Computed values

r2SCAN+rVV10 predicts that tetragonal LaCoSb (space group I41md, #109) (on the lattice of LaCoAs) has a density of states within about 0.2 eV of the Fermi level of 0.920 states/eV per atom. r²SCAN gives the (311) surface of NbRh3 (space group Pm-3m) (7.0 Å film) a density of states within about 0.2 eV of the Fermi level of 0.967 states/eV per atom. r2SCAN+rVV10 predicts that cubic VPd3 (space group Pm-3m, #221) has a density of states within about 0.2 eV of the Fermi level of 0.859 states/eV per atom, a mean Fermi velocity of 2.916 10⁵ m/s, a spin polarisation near the Fermi level of 63.62 % and a largest spin moment on one atom of 1.652 μB. HSEsol gives orthorhombic BaEuAg2Cu2Ge4 (space group C222, #21) a density of states within about 0.2 eV of the Fermi level of 0.304 states/eV per atom, a spin polarisation near the Fermi level of 2.35 % and a largest spin moment on one atom of 6.942 μB.